crystal, symmetry, system, theory, remark, result
cubic zirconium pyrovanadate, "Pa-3, No. 205", -, r2SCAN meta-GGA, -, electron effective mass for density of states calculations 2.0 m0; conduction-band effective DOS at 300 K 6.9e+19 cm⁻³; energy offset of the second conduction band from the first 0.00 eV; hole effective mass mp* 6.5 m0; mh* (DOS) 14 m0; NV (300 K) 1.3e+21 cm⁻³
monoclinic Pb5GeSe6, "C2/m, No. 12", -, DFT-LDA, doubtful: the gap is so narrow that the bands may be inverted, hole effective mass mh* harmonically averaged over directions 0.108 m0
triclinic RbLi2InBr5Cl, "P1, No. 1", -, HSE06 hybrid DFT, -, calculated electronic band gap 4.20 eV
CaHfBi2, R-3m, -, r²SCAN+rVV10, -, ΔEf -0.63 eV per atom
hexagonal-diamond Ge, P63/mmc, +1.2% biaxial strain in the (11-20) plane, SevenNet-l3i5 (machine-learned potential), -, elastic strain energy 2.139 meV atom⁻¹; mean in-plane stress (negative in compression) 1.174 GPa
Zr2Mo3Ir, R-3m, +4.5% shear strain between [11-20] and [1-100], r2SCAN meta-GGA, -, density of states N(E) averaged over approximately EF ± 0.2 eV 0.722 states/eV per atom; elastic strain energy 7.433 meV atom⁻¹; shearing stress (τ) 2.929 GPa
monoclinic Ni-Ag-Cu compound NiAg2Cu3, "P2/m, No. 10", -, SevenNet-l3i5 (machine-learned potential), -, minimum optical phonon frequency ω_min at the Γ point (imaginary modes negative) 60.84 cm-1
tetragonal ScGeTaO6, "P4_2nm, No. 102", -, r²SCAN+D3(BJ), -, average electron effective mass 1.11 m0
glassy Si0.81La0.14Al0.05O0.655N0.833, -, -, r²SCAN+rVV10, a learned potential made the glass, site-averaged Al Born charge 2.80 e; site-averaged La Born charge 4.00 e; site-averaged N Born charge -2.38 e; site-averaged O Born charge -2.03 e; site-averaged Si Born charge 3.22 e
orthorhombic ordered Ba0.5Sr0.25Ca0.25, "Pmmm, No. 47", -, r2SCAN meta-GGA, -, plasma frequency 2.15 eV; RMS Fermi velocity 3.83 ×10⁵ m/s; ρ·λ 43.2 ×10⁻¹⁶ Ω m²; plasma frequency along the direction where it is lowest 1.99 eV; highest plasma frequency ωp in any direction 2.44 eV; resistivity × MFP along the best axis 32.7 ×10⁻¹⁶ Ω m²
monoclinic Al4Si2O8(OH)F3, "Pc, No. 7", -, r2SCAN meta-GGA, -, Al 3p PDOS per atom integrated over occupied states 0.6; mean energy of the filled aluminum 3p states measured from the valence band edge -4.53 eV; H 1s PDOS per atom integrated over occupied states 0.3; mean energy of the filled hydrogen 1s states measured from the valence band edge -5.77 eV; Si 3p PDOS per atom integrated over occupied states 0.9; mean energy of the filled silicon 3p states measured from the valence band edge -4.52 eV
triclinic barium hexafluoroarsenate, "P1, No. 1", -, r²SCAN+rVV10 and r²SCAN, signs depend on the cell's orientation, piezoelectric stress coefficient e21 -0.06 C/m²; piezoelectric stress coefficient e22 0.13 C/m²; piezoelectric stress coefficient e23 0.00 C/m²; piezoelectric stress coefficient e24 0.01 C/m²; piezoelectric stress coefficient e25 -0.02 C/m²; piezoelectric stress coefficient e26 0.00 C/m²
monoclinic Cu2ZnSiTe2Se2, "C2, No. 5", electron carriers, HSE06 + spin-orbit coupling, -, peak thermoelectric power factor per relaxation time at 300 K for a thermopower magnitude of 100 μV/K or more 5.2 ×10¹⁰ W/(m K² s)
Heusler Co2MnGa(110), "Fm-3m, No. 225", -, RPBE, "on (110), S next to Co and Mn, H to Mn", RPBE energy barrier for H2S dissociation from the molecularly adsorbed state 0.18 eV; RPBE transition-state energy for H2S dissociation -0.56 eV
rhombohedral chromium sesquiselenide, -, -, r2SCAN meta-GGA, -, first moment of the normalized phonon density of states 177 cm-1; Debye temperature from the mean phonon frequency 340 K; widest gap in the phonon density of states 0 cm-1; zero-point energy 32.9 meV atom⁻¹; constant-volume specific heat capacity at 298 K 0.342 J/(g K)
orthorhombic magnesium niobium oxide Mg3Nb2O8, "Cmce, No. 64", "F-on-O substitution (F_O), at (x, y, z) = (0.24, 0.12, 0.49), Wyckoff 16g", HSE06 hybrid DFT, further charges may be stable, ε(0/+) − Ev 4.22 eV; Ec − ε(0/+) 1.89 eV; ε(-/0) − Ev 4.75 eV; Ec − ε(-/0) 1.37 eV